First-principles data

HSE06 + spin-orbit coupling predicts that hole carriers in Pd$_2$GeO$_6$ (C2/m, No. 12) has a thermoelectric power (TEP) at room temperature with doping of 1e+18 per cubic centimetre of 700 μV K⁻¹, a thermoelectric power (TEP) at room temperature with doping of 1e+19 per cubic centimetre of 502 μV K⁻¹, a thermoelectric power (TEP) at room temperature with doping of 1e+20 per cubic centimetre of 308 μV K⁻¹ and a thermoelectric power (TEP) at room temperature with doping of 1e+21 per cubic centimetre of 142 μV K⁻¹.

r2SCAN+rVV10 gives Bi$_2$CeRb$_3$Te$_6$ (C2/m, No. 12) an E$_{hull}$ of 6 meV per atom, a cohesive energy per atom of 3.28 eV atom⁻¹, a volumetric mass density of 5.63 g/cm3 and a SOC-corrected formation energy of -0.987 eV atom⁻¹.

r2SCAN gives MgCu$_2$GeTe$_4$ (I$\bar{4}$2m, No. 121) a calculated energy gap of 0.4 eV.

HSE06 + spin-orbit coupling gives electrons in RbSH (P21/m) a peak τ-scaled power factor σS²/τ at 900 K under the constraint abs(S) ≥ 100 μV K⁻¹ of 14 ×10¹⁰ W/(m K² s).